Computed values

We ran r2SCAN on tetragonal Be36C28Mg2Ta9 [P4/mmm, no. 123] and found that its total magnetic moment per atom is 0.00 μB per atom.

When orthorhombic GaIn6 [Pbcm, no. 57] is calculated with r2SCAN, the total magnetic moment per atom is 0.00 μB per atom.

We ran HSE06 on MoAu5 [P2/m] (-0.8% biaxial strain in the (001) plane) and found that its total magnetic moment per atom is 0.00 μB per atom.

When monoclinic Ca2Ni9O13 [C2/m, no. 12] is calculated with r2SCAN+U, the total magnetic moment per atom is 0.42 μB per atom.

When tetragonal Co2GeS4 [I-42m, no. 121] is calculated with r2SCAN+rVV10, the total magnetic moment per atom is 0.00 μB per atom.

When Na2PuF6 [Immm] is calculated with r2SCAN, the total magnetic moment per atom is 0.44 μB per atom.

When orthorhombic AuCoNa4O5 [Cmcm, no. 63] is calculated with r2SCAN+U, the total magnetic moment per atom is 0.00 μB per atom.

We ran mBEEF on monoclinic Ba3IrO6 [C2/m, no. 12] (+2.4% equibiaxial strain in (010), other strain components zero) and found that its total magnetic moment per atom is 0.30 μB per atom.

When cubic AsLaSe3Sr3 [I-43m, no. 217] is calculated with r2SCAN+rVV10, the total magnetic moment per atom is 0.00 μB per atom.

When tetragonal Co2FeInN [P4/mmm, no. 123] is calculated with AM05, the total magnetic moment per atom is 0.62 μB per atom.

We ran r2SCAN on rhombohedral Ga3Pu and found that its total magnetic moment per atom is 0.00 μB per atom.

When monoclinic AuCuF4 [C2/m, no. 12] is calculated with PBEsol+SOC, the total magnetic moment per atom is 0.00 μB per atom.

When Heusler AlCu2Hf is calculated with r2SCAN, the total magnetic moment per atom is 0.00 μB per atom.

When monoclinic CaGe2O7Zr [C2, no. 5] is calculated with HSE06, the total magnetic moment per atom is 0.00 μB per atom.

We ran r2SCAN+rVV10 on triclinic C12H16Br2CuN2O3 [P-1, no. 2] and found that its total magnetic moment per atom is 0.00 μB per atom.

We ran vdW-DF-cx on orthorhombic AlCa3Zn [Cmcm, no. 63] and found that its total magnetic moment per atom is 0.00 μB per atom.

We ran r2SCAN+rVV10 on ScSiTe3 [P-31m] and found that its total magnetic moment per atom is 0.00 μB per atom.

We ran r2SCAN on cubic CoFe3Nb4Sb4 [P-43m, no. 215] (remark: the magnetic order is undecided) and found that its total magnetic moment per atom is 0.03 μB per atom.

We ran r2SCAN on triclinic Co3Fe [P-1, no. 2] and found that its total magnetic moment per atom is 2.15 μB per atom.

We ran PBEsol on tetragonal Co3Fe3Pd2 [P4mm, no. 99] (under an applied pressure of 9 GPa) and found that its total magnetic moment per atom is 1.72 μB per atom.

When Pd3Ni13 [P-6m2] (at 2.5 GPa) is calculated with HSE06, the total magnetic moment per atom is 0.80 μB per atom.

We ran HSEsol on monoclinic Cd32S8Se23Sn [Cm, no. 8] (remark: the magnetic order is undecided) and found that its total magnetic moment per atom is 0.03 μB per atom.

We ran r2SCAN on tetragonal Cu3Ga4LiS8 [P-4, no. 81] and found that its total magnetic moment per atom is 0.00 μB per atom.

When HgIr2Se4 [Fd-3m] is calculated with r2SCANh, the total magnetic moment per atom is 0.00 μB per atom.